{"compound": "GaInMgSe4", "space_group": "I-4, No. 82", "system": "temperature: 300", "method": "Boltzmann equation in PET-MAD, on a structure that the potential relaxed and DFT didn't", "mean lattice thermal conductivity at 300 K by the Boltzmann equation in a learned potential [W/(m K)]": 5.81, "lattice thermal conductivity in its best direction at 300 K by the Boltzmann equation in a learned potential [W/(m K)]": 7.32, "lattice thermal conductivity in its worst direction at 300 K by the Boltzmann equation in a learned potential [W/(m K)]": 5.05, "ratio of the best direction's lattice thermal conductivity to the worst's at 300 K by the Boltzmann equation in a learned potential": 1.45, "mean lattice thermal conductivity with one isotope of each element at 300 K by the Boltzmann equation in a learned potential [W/(m K)]": 5.93, "mean width of the phonons, as a share of their frequency, at 300 K by the Boltzmann equation in a learned potential [%]": 0.90}
{"compound": "Al4Ac3LaO12", "space_group": "Im-3m, No. 229", "system": "temperature: 300, grain: 20", "method": "Boltzmann equation in PET-MAD, on a structure that the potential relaxed and DFT didn't", "mean lattice thermal conductivity at 300 K by the Boltzmann equation in a learned potential [W/(m K)]": 12.87, "lattice thermal conductivity in its best direction at 300 K by the Boltzmann equation in a learned potential [W/(m K)]": 12.87, "lattice thermal conductivity in its worst direction at 300 K by the Boltzmann equation in a learned potential [W/(m K)]": 12.87, "ratio of the best direction's lattice thermal conductivity to the worst's at 300 K by the Boltzmann equation in a learned potential": 1.00, "mean lattice thermal conductivity with one isotope of each element at 300 K by the Boltzmann equation in a learned potential [W/(m K)]": 12.88, "mean width of the phonons, as a share of their frequency, at 300 K by the Boltzmann equation in a learned potential [%]": 1.70}